First-principles data

| Formula | Symmetry | Case | Method | Average distance from Bi to its 6 nearest neighbors [Å] | Average distance from Sb to its 6 nearest neighbors [Å] |
|---|---|---|---|---|---|
| Co2Ni2In2BiSb | Pm | 2 + 2 superlattice | r2SCAN | 2.652 | 2.572 |